DFT results

Compound & Space group & System & Method & Remark & Result \\
\hline
C15H13FO2 & P-1 & - & HSE06 & - & computed min. direct gap 4.24 eV; computed band gap with SOC 4.20 eV \\
GeSiC & Cm & - & HSE06 & - & density of states within about 0.2 eV of the Fermi energy 0.056 states/eV per atom \\
Cd(CH4N2S)2(SCN)2·2H2O & P-1 & - & r²SCAN+rVV10 & - & average frequency weighted by the Cd partial VDOS 95 cm⁻¹; average frequency weighted by the C partial VDOS 828 cm⁻¹; average frequency weighted by the O partial VDOS 327 cm⁻¹; average frequency weighted by the N partial VDOS 616 cm⁻¹; average frequency weighted by the H partial VDOS 1688 cm⁻¹; average frequency weighted by the S partial VDOS 245 cm⁻¹ \\
C17H15NS & P21 & - & r²SCAN+rVV10 & - & energy offset between the first and second valence bands 0.03 eV \\
Cs2PO3F & Pnma & - & r²SCAN shifted to the HSE06 gap & - & direct-transition absorption onset at α = 1 × 10⁴ cm⁻¹ 7.59 eV; computed E_onset − Eg 1.32 eV; direct-transition absorption onset at α = 10 × 10⁴ cm⁻¹ 8.33 eV; α_direct at λ = 589 nm 0.00 per μm; ideal solar conversion efficiency of a 0.5 micron thick PV cell without phonon-assisted absorption 0.0 % \\
Ga2ZnSe2S2 & P1 & - & r2SCAN & signs depend on the cell's orientation & e31 component of the piezoelectric stress tensor 0.00 C m⁻²; e32 component of the piezoelectric stress tensor -0.01 C m⁻²; e33 component of the piezoelectric stress tensor 0.00 C m⁻²; e34 component of the piezoelectric stress tensor 0.01 C m⁻²; e35 component of the piezoelectric stress tensor 0.03 C m⁻²; e36 component of the piezoelectric stress tensor -0.11 C m⁻² \\
Sn3Si5GeC3 & Cm & +3% biaxial strain in the (001) plane, other dimensions held & PET-OMAD-S (machine-learned potential) & without LO-TO splitting & maximum zone-center phonon frequency (no LO-TO splitting) 690 cm⁻¹ \\
In5Ag3 & P63/mcm & - & r2SCAN & - & principal EFG component Vzz at the Ag site 1.09 ×10²¹ V/m²; EFG asymmetry parameter η at the Ag site 0.75 \\
PtSr2Ge & P21/m & - & r2SCAN & - & product of resistivity and electron mean free path along the least favourable axis 193 ×10⁻¹⁶ Ω m² \\
cotunnite-type calcium hydride & - & hydrogen vacancy, site 4c at 0.36 0.25 0.43 & r²SCAN with HSE06 band edges & further charges may be stable & (0/1+) defect level above the top of the valence band 2.73 eV; (0/1+) defect level below the bottom of the conduction band 1.32 eV; (1-/0) defect level above the top of the valence band 3.97 eV; (1-/0) defect level below the bottom of the conduction band 0.08 eV \\
Re2Yb5O12 & C2/m & - & r2SCAN & - & Yb spin moment magnitude (with SOC) 0.72 Bohr magnetons; net spin moment with SOC 3.54 μB per formula unit \\
amorphous B68Y17Si15 oxide & - & - & r²SCAN+rVV10 & a learned potential made the glass & Cahill-Pohl minimum thermal conductivity at 300 K 1.0 W/m·K; high-T Cahill-Watson-Pohl minimum thermal conductivity 1.2 W/m·K; compressional wave velocity 5.06 km s⁻¹; shear-wave velocity VS 2.88 km s⁻¹ \\
Mo3B4 & Immm & on the lattice of Cr3B4 & PBEsol & - & density of states within about 0.2 eV of the Fermi energy 0.333 states/eV per atom \\
Lu2BaO4 & Fd-3m & - & r2SCAN & - & energy offset between the first and second valence bands 0.00 eV \\
Pd2InO4 & C2/c & Zn substituting for In, 1 in 4 & r²SCAN+rVV10 & doubtful: it includes the strain energy of another functional's geometry & substitutional energy 2.36 eV \\
2H-tungsten diselenide & - & silicon replacing selenium, in the growth that favours it most & r²SCAN+rVV10 with HSE06 band edges & - & defect formation energy E^f for a mid-gap Fermi level 2.42 eV \\